First-principles data

When C8H14ClN3O4S in P2_1, No. 4 is calculated with r2SCAN+rVV10 shifted to the HSE06 gap, the absorption threshold for vertical transitions at α = 1 μm⁻¹ is 4.17 eV, the computed absorption edge offset above Eg is 0.00 eV, the absorption threshold for vertical transitions at α = 10 μm⁻¹ is 4.76 eV, the α_direct at λ = 589 nm is 0.00 per μm and the ideal solar cell efficiency η (thickness L = 0.5 μm, direct absorption) is 0.0 %. When MnNiZnF6 in P-31c, No. 163 is calculated with r2SCAN+U shifted to the HSE06 gap, the absorption threshold for vertical transitions at α = 1 μm⁻¹ is 5.38 eV, the computed absorption edge offset above Eg is 0.64 eV, the absorption threshold for vertical transitions at α = 10 μm⁻¹ is 5.45 eV, the α_direct at λ = 589 nm is 0.00 per μm and the ideal solar cell efficiency η (thickness L = 0.5 μm, direct absorption) is 0.0 %. When C12H16Cl4CuN2 in C2/c, No. 15 is calculated with r2SCAN+rVV10 shifted to the HSE06 gap, the absorption threshold for vertical transitions at α = 1 μm⁻¹ is 3.00 eV, the computed absorption edge offset above Eg is 0.00 eV, the absorption threshold for vertical transitions at α = 10 μm⁻¹ is 3.93 eV, the α_direct at λ = 589 nm is 0.00 per μm and the ideal solar cell efficiency η (thickness L = 0.5 μm, direct absorption) is 2.4 %. We ran r2SCAN+U shifted to the HSE06 gap on CoSnS2O8 in P-1, No. 2 and found that its absorption threshold for vertical transitions at α = 1 μm⁻¹ is 5.04 eV, its computed absorption edge offset above Eg is 0.31 eV, its absorption threshold for vertical transitions at α = 10 μm⁻¹ is 5.66 eV, its α_direct at λ = 589 nm is 0.00 per μm and its ideal solar cell efficiency η (thickness L = 0.5 μm, direct absorption) is 0.0 %. When C16H20Br4CdN6O8 in P-1, No. 2 is calculated with r2SCAN+rVV10 shifted to the HSE06 gap, the absorption threshold for vertical transitions at α = 1 μm⁻¹ is 5.04 eV, the computed absorption edge offset above Eg is 0.21 eV, the absorption threshold for vertical transitions at α = 10 μm⁻¹ is 5.08 eV, the α_direct at λ = 589 nm is 0.00 per μm and the ideal solar cell efficiency η (thickness L = 0.5 μm, direct absorption) is 0.0 %. We ran r2SCAN shifted to the HSE06 gap + SOC on FrSbF6 in R-3, No. 148 and found that its absorption threshold for vertical transitions at α = 1 μm⁻¹ is 7.53 eV, its computed absorption edge offset above Eg is 0.24 eV, its absorption threshold for vertical transitions at α = 10 μm⁻¹ is 8.12 eV, its α_direct at λ = 589 nm is 0.00 per μm and its ideal solar cell efficiency η (thickness L = 0.5 μm, direct absorption) is 0.0 %. When RbNaCeCl6 in P-31c is calculated with r2SCAN+rVV10 shifted to the HSE06 gap, the absorption threshold for vertical transitions at α = 1 μm⁻¹ is 3.48 eV, the computed absorption edge offset above Eg is 0.15 eV, the absorption threshold for vertical transitions at α = 10 μm⁻¹ is 3.52 eV, the α_direct at λ = 589 nm is 0.00 per μm and the ideal solar cell efficiency η (thickness L = 0.5 μm, direct absorption) is 1.4 %. We ran r2SCAN shifted to the HSE06 gap on PrLa2K3O6 in C2/m, No. 12 (remark: 4f levels left out) and found that its absorption threshold for vertical transitions at α = 1 μm⁻¹ is 5.19 eV, its computed absorption edge offset above Eg is 0.01 eV, its absorption threshold for vertical transitions at α = 10 μm⁻¹ is 5.52 eV, its α_direct at λ = 589 nm is 0.00 per μm and its ideal solar cell efficiency η (thickness L = 0.5 μm, direct absorption) is 0.0 %.